Simulation summary

orthorhombic CsInO<sub>2</sub> (space group Pna2<sub>1</sub>) | r2SCAN meta-GGA | mean net atomic charge of Cs from Bader analysis: 0.84 e | mean net atomic charge of In from Bader analysis: 1.82 e | mean net atomic charge of O from Bader analysis: -1.33 e
tetragonal YSc<sub>4</sub>Ru<sub>5</sub> (space group P4/mmm) | r2SCAN meta-GGA | mean net atomic charge of Y from Bader analysis: 1.45 e | mean net atomic charge of Sc from Bader analysis: 1.49 e | mean net atomic charge of Ru from Bader analysis: -1.48 e
cubic MgIr (space group Pm-3m) | r2SCAN meta-GGA | mean net atomic charge of Mg from Bader analysis: 1.62 e | mean net atomic charge of Ir from Bader analysis: -1.62 e
orthorhombic Lu<sub>6</sub>Ni<sub>2</sub>Ga (space group Immm) | r2SCAN meta-GGA | mean net atomic charge of Lu from Bader analysis: 1.02 e | mean net atomic charge of Ni from Bader analysis: -1.97 e | mean net atomic charge of Ga from Bader analysis: -2.15 e
hexagonal La<sub>6</sub>PdSn<sub>2</sub> (space group P-62m) | r2SCAN meta-GGA | mean net atomic charge of La from Bader analysis: 0.96 e | mean net atomic charge of Pd from Bader analysis: -1.99 e | mean net atomic charge of Sn from Bader analysis: -1.88 e
orthorhombic Ca<sub>2</sub>RhSi<sub>3</sub> (space group Fmmm) | r2SCAN meta-GGA | mean net atomic charge of Ca from Bader analysis: 1.42 e | mean net atomic charge of Rh from Bader analysis: -1.49 e | mean net atomic charge of Si from Bader analysis: -0.45 e
orthorhombic YZr<sub>2</sub>Zn<sub>2</sub> (space group Cmcm) | r2SCAN meta-GGA | mean net atomic charge of Y from Bader analysis: 1.38 e | mean net atomic charge of Zr from Bader analysis: 0.53 e | mean net atomic charge of Zn from Bader analysis: -1.22 e
tetragonal YSc<sub>2</sub>Cu<sub>3</sub> (space group P4/mmm) | r2SCAN meta-GGA | mean net atomic charge of Y from Bader analysis: 1.48 e | mean net atomic charge of Sc from Bader analysis: 1.49 e | mean net atomic charge of Cu from Bader analysis: -1.49 e
tetragonal CaNbRh<sub>2</sub> (space group P4/mmm) | r2SCAN meta-GGA | mean net atomic charge of Ca from Bader analysis: 1.29 e | mean net atomic charge of Nb from Bader analysis: 1.37 e | mean net atomic charge of Rh from Bader analysis: -1.33 e
monoclinic La<sub>5</sub>S<sub>6</sub> (space group C2/m) | r²SCAN+rVV10 | mean net atomic charge of La from Bader analysis: 1.72 e | mean net atomic charge of S from Bader analysis: -1.43 e
Mg3Au3Ga8 (space group Immm) | r2SCAN meta-GGA | mean net atomic charge of Mg from Bader analysis: 1.59 e | mean net atomic charge of Au from Bader analysis: -1.00 e | mean net atomic charge of Ga from Bader analysis: -0.22 e
monoclinic Co<sub>3</sub>Ni<sub>2</sub>Rh<sub>2</sub> (space group C2/m) | r2SCAN meta-GGA | mean net atomic charge of Co from Bader analysis: 0.19 e | mean net atomic charge of Ni from Bader analysis: 0.00 e | mean net atomic charge of Rh from Bader analysis: -0.28 e
monoclinic molybdenum dibromide dioxide (space group Cc) | r²SCAN+rVV10 | mean net atomic charge of Mo from Bader analysis: 2.52 e | mean net atomic charge of O from Bader analysis: -0.93 e | mean net atomic charge of Br from Bader analysis: -0.33 e
trigonal YCrWO<sub>6</sub> (space group P-31c) | r²SCAN+U | mean net atomic charge of Y from Bader analysis: 2.35 e | mean net atomic charge of Cr from Bader analysis: 1.88 e | mean net atomic charge of W from Bader analysis: 3.23 e | mean net atomic charge of O from Bader analysis: -1.24 e
monoclinic Ta<sub>5</sub>Ru<sub>6</sub>In (space group P2/m) | r2SCAN meta-GGA | mean net atomic charge of Ta from Bader analysis: 1.26 e | mean net atomic charge of Ru from Bader analysis: -1.11 e | mean net atomic charge of In from Bader analysis: 0.38 e
orthorhombic Zn<sub>7</sub>O<sub>2</sub>(AsO<sub>6</sub>)(AsO<sub>4</sub>) (space group Imma) | r2SCAN meta-GGA | mean net atomic charge of Zn from Bader analysis: 1.37 e | mean net atomic charge of As from Bader analysis: 2.82 e | mean net atomic charge of O from Bader analysis: -1.27 e
Y5CoTe4 (space group I4/m) | r²SCAN+rVV10 | mean net atomic charge of Y from Bader analysis: 1.61 e | mean net atomic charge of Co from Bader analysis: -2.43 e | mean net atomic charge of Te from Bader analysis: -1.41 e
monoclinic RbNaAs<sub>2</sub>O<sub>6</sub> (space group C2/c) | r2SCAN meta-GGA | mean net atomic charge of Rb from Bader analysis: 0.89 e | mean net atomic charge of Na from Bader analysis: 0.91 e | mean net atomic charge of As from Bader analysis: 2.75 e | mean net atomic charge of O from Bader analysis: -1.22 e
tetragonal Fe<sub>2</sub>Pt<sub>3</sub>Zn (space group P4/mmm) | r2SCAN meta-GGA | mean net atomic charge of Fe from Bader analysis: 0.81 e | mean net atomic charge of Pt from Bader analysis: -0.75 e | mean net atomic charge of Zn from Bader analysis: 0.62 e
BaCaMgSbAs (space group Cmc21) | r²SCAN+rVV10 | mean net atomic charge of Ba from Bader analysis: 1.33 e | mean net atomic charge of Ca from Bader analysis: 1.39 e | mean net atomic charge of Mg from Bader analysis: 1.53 e | mean net atomic charge of Sb from Bader analysis: -2.10 e | mean net atomic charge of As from Bader analysis: -2.15 e
monoclinic Cs<sub>3</sub>GeCl<sub>6</sub> (space group P2<sub>1</sub>/c) | r²SCAN+rVV10 | mean net atomic charge of Cs from Bader analysis: 0.87 e | mean net atomic charge of Ge from Bader analysis: 1.50 e | mean net atomic charge of Cl from Bader analysis: -0.69 e
orthorhombic Y<sub>2</sub>AgZn<sub>5</sub> (space group Cmcm) | r2SCAN meta-GGA | mean net atomic charge of Y from Bader analysis: 1.69 e | mean net atomic charge of Ag from Bader analysis: -1.21 e | mean net atomic charge of Zn from Bader analysis: -0.43 e
tetragonal CaMnBi<sub>2</sub> (space group P4/nmm) | r²SCAN+rVV10 | mean net atomic charge of Ca from Bader analysis: 1.39 e | mean net atomic charge of Mn from Bader analysis: 0.53 e | mean net atomic charge of Bi from Bader analysis: -0.96 e
rhombohedral Ti<sub>2</sub>FeNiSb<sub>2</sub> (space group R3m) | r2SCAN meta-GGA | mean net atomic charge of Ti from Bader analysis: 1.35 e | mean net atomic charge of Fe from Bader analysis: -0.85 e | mean net atomic charge of Ni from Bader analysis: -0.90 e | mean net atomic charge of Sb from Bader analysis: -0.48 e
RbLiGa2Cl8 (space group R-3) | r²SCAN+rVV10 | mean net atomic charge of Rb from Bader analysis: 0.89 e | mean net atomic charge of Li from Bader analysis: 0.92 e | mean net atomic charge of Ga from Bader analysis: 1.65 e | mean net atomic charge of Cl from Bader analysis: -0.64 e
monoclinic FrTl<sub>5</sub>Cl<sub>6</sub> (space group C2/m) | r²SCAN+rVV10 | mean net atomic charge of Fr from Bader analysis: 0.86 e | mean net atomic charge of Tl from Bader analysis: 0.72 e | mean net atomic charge of Cl from Bader analysis: -0.75 e
orthorhombic C<sub>10</sub>H<sub>10</sub>CdCl<sub>2</sub>N<sub>2</sub>S<sub>2</sub> (space group Fdd2) | r²SCAN+rVV10 | mean net atomic charge of N from Bader analysis: -1.34 e | mean net atomic charge of H from Bader analysis: 0.19 e | mean net atomic charge of Cd from Bader analysis: 1.03 e | mean net atomic charge of C from Bader analysis: 0.15 e | mean net atomic charge of S from Bader analysis: -0.17 e | mean net atomic charge of Cl from Bader analysis: -0.69 e
CaAl12 (space group I4/mmm) | r2SCAN meta-GGA | mean net atomic charge of Ca from Bader analysis: 1.35 e | mean net atomic charge of Al from Bader analysis: -0.11 e
TaNbIrPd (space group Pmmm) | r2SCAN meta-GGA | mean net atomic charge of Ta from Bader analysis: 1.13 e | mean net atomic charge of Nb from Bader analysis: 1.06 e | mean net atomic charge of Ir from Bader analysis: -1.35 e | mean net atomic charge of Pd from Bader analysis: -0.84 e
monoclinic K<sub>3</sub>Na<sub>2</sub>NpO<sub>6</sub> (space group C2/m) | r2SCAN meta-GGA | mean net atomic charge of K from Bader analysis: 0.82 e | mean net atomic charge of Na from Bader analysis: 0.88 e | mean net atomic charge of Np from Bader analysis: 2.86 e | mean net atomic charge of O from Bader analysis: -1.18 e
monoclinic Sr<sub>4</sub>Bi<sub>2</sub>O<sub>9</sub> (space group P2<sub>1</sub>/c) | r2SCAN meta-GGA | mean net atomic charge of Sr from Bader analysis: 1.62 e | mean net atomic charge of Bi from Bader analysis: 2.54 e | mean net atomic charge of O from Bader analysis: -1.28 e
triclinic C<sub>10</sub>H<sub>14</sub>B<sub>2</sub>Cl<sub>4</sub>N<sub>2</sub>O<sub>4</sub>Pd (space group P-1) | r²SCAN+rVV10 | mean net atomic charge of Cl from Bader analysis: -0.56 e